[rVV10] InSiTe3 [No. 162], Bi incorporated on the Si sublattice, 25% Bi-doped (remark: doubtful: the moment doesn't fit the electron count, so bands are partly filled on this k-mesh): total spin magnetic moment of the cell = 0.860 μB, largest single-site spin moment (m_max) = 0.195 μB
[DFT (r2SCAN)] ReGe5N6O3 [P1], middle pair: total spin magnetic moment of the cell = 2 μB, largest single-site spin moment (m_max) = 0.453 μB, pair binding energy (negative = bound) = -0.263 eV